r2SCAN+rVV10 gives amorphous Sn0.49Zn0.32In0.19O1.585 (remark: a learned potential made the glass) a mass density (ρ) of 6.323 g/cm3, a Young modulus of 111.511 GPa, a cation coordination number (mean) of 5.339, a mean bond distance of 2.072 Å and a formation energy per atom of -1.707 eV atom⁻¹.
r2SCAN meta-GGA predicts that CuAuGaAlTe4 [I-4] has a calculated density of 6.28 g/cm3, an energy above the convex hull of competing phases of 36 meV per atom and an energy of cohesion of 3.18 eV atom⁻¹.
r2SCAN+rVV10 predicts that Na2TaNbTe4 [P-6m2] has a calculated density of 6.90 g/cm3 and an energy of cohesion of 4.07 eV atom⁻¹.
r2SCAN meta-GGA gives AlGe2 [Pmma] a calculated density of 4.60 g/cm3, an energy above the convex hull of competing phases of 41 meV per atom, an energy of cohesion of 3.74 eV atom⁻¹ and a total DOS at the Fermi energy of 0.17 per eV per atom.
r2SCAN+rVV10 predicts that amorphous In0.46Sn0.29Ga0.25O1.645 (remark: a learned potential made the glass) has a mass density (ρ) of 6.451 g/cm3, a Young modulus of 114.879 GPa, a cation coordination number (mean) of 5.491, a mean bond distance of 2.075 Å and a formation energy per atom of -1.826 eV atom⁻¹.
r2SCAN meta-GGA gives Sc2WRe5N12 [Amm2] a calculated density of 10.01 g/cm3, an energy of cohesion of 6.23 eV atom⁻¹ and a total DOS at the Fermi energy of 0.09 per eV per atom.
r2SCAN meta-GGA gives LaYMn2Fe2P4 [C222] a calculated density of 6.375 g/cm3, a mean nearest-neighbour distance of 2.374 Å, a unit cell dimension a of 5.479 Å, a b-axis length of 9.940 Å, a lattice constant c of 5.483 Å and a mean distance between the iron site and the 4 closest atoms of 2.196 Å.
r2SCAN meta-GGA predicts that AlB2-type vanadium diboride has a calculated density of 5.181 g/cm3, a mean nearest-neighbour distance of 1.912 Å, a unit cell dimension a of 2.986 Å, a lattice constant c of 3.013 Å and a V–neighbour distance averaged over the 12 closest atoms of 2.289 Å. Measurements on it find a density of 5.1 g/cm³ (hexagonal, theoretical density) and a = 3, c = 3.06 Å (C32).
r2SCAN+rVV10 predicts that Cd3BeS4 [I-42m] has a calculated density of 4.52 g/cm3, an energy above the convex hull of competing phases of 26 meV per atom and an energy of cohesion of 3.38 eV atom⁻¹.
r2SCAN+rVV10 predicts that an amorphous solid of 22.8% PbO, 5.8% Bi2O3, 13.0% Al2O3, 58.5% SiO2 by moles (remark: a learned potential made the glass) has a mass density (ρ) of 4.47 g/cm3.
r2SCAN+rVV10 predicts that ScGe3As5 [C2/m] has a calculated density of 5.06 g/cm3, an energy above the convex hull of competing phases of 155 meV per atom, an energy of cohesion of 3.77 eV atom⁻¹ and a total DOS at the Fermi energy of 0.14 per eV per atom.
r2SCAN meta-GGA predicts that HfZrO4 [P-1] has a calculated density of 7.92 g/cm3, an energy above the convex hull of competing phases of 0 meV per atom and an energy of cohesion of 7.67 eV atom⁻¹.
r2SCAN meta-GGA gives Si3As4 [C2/m] a calculated density of 3.48 g/cm3, an energy above the convex hull of competing phases of 45 meV per atom and an energy of cohesion of 3.71 eV atom⁻¹.
r2SCAN+rVV10 predicts that amorphous Si0.68Al0.19Zr0.13O1.905 (remark: a learned potential made the glass) has a mass density (ρ) of 2.690 g/cm3, a Young modulus of 70.110 GPa, a cation coordination number (mean) of 4.191, a mean bond distance of 1.718 Å and a formation energy per atom of -3.053 eV atom⁻¹.
DFT (PBEsol) predicts that Ca3LaGe2 [Pmc2_1] has a calculated density of 4.07 g/cm3, an energy above the convex hull of competing phases of 39 meV per atom and a total DOS at the Fermi energy of 0.73 per eV per atom.
r2SCAN+rVV10 predicts that RbBiBr4 [C2/c] has a calculated density of 4.32 g/cm3.
r2SCAN+rVV10 gives beta-GaO(OH) [Pmn21] a calculated density of 5.47 g/cm3, an energy above the convex hull of competing phases of 10 meV per atom and an energy of cohesion of 4.54 eV atom⁻¹. In experiments on GaO(OH) (phase not stated), the density is 5.23 g/cm³ (orthorhombic).
r2SCAN meta-GGA gives Hf6V2Ge [P6_3/mmc] a calculated density of 11.58 g/cm3, an energy above the convex hull of competing phases of 142 meV per atom, an energy of cohesion of 5.81 eV atom⁻¹ and a total DOS at the Fermi energy of 0.79 per eV per atom.
r2SCAN+rVV10 gives PbAuInO5 [P3m1] a calculated density of 9.57 g/cm3, an energy above the convex hull of competing phases of 206 meV per atom, an energy of cohesion of 3.84 eV atom⁻¹ and a total DOS at the Fermi energy of 0.10 per eV per atom.
r2SCAN+rVV10 predicts that amorphous Zn58Sn30Ga12 oxide (remark: a learned potential made the glass) has a mass density (ρ) of 5.92 g/cm3.
r2SCAN+U gives CuFeO3 [P6_3/mmc] a calculated density of 5.36 g/cm3 and an energy above the convex hull of competing phases of 186 meV per atom.
a learned potential predicts that amorphous Si0.63Al0.29Mg0.08O1.775 has a mass density (ρ) of 2.393 g/cm3, a number density n of 71.591 atoms/nm³ and a mean coordination number (CN) of cations of 4.114.
r2SCAN+rVV10 gives amorphous As23Te77 (remark: a learned potential made the glass) a mass density (ρ) of 5.53 g/cm3.
r2SCAN meta-GGA gives Y4TeS2 [R-3m] a calculated density of 5.05 g/cm3, an energy above the convex hull of competing phases of 37 meV per atom, an energy of cohesion of 5.25 eV atom⁻¹ and a total DOS at the Fermi energy of 0.34 per eV per atom.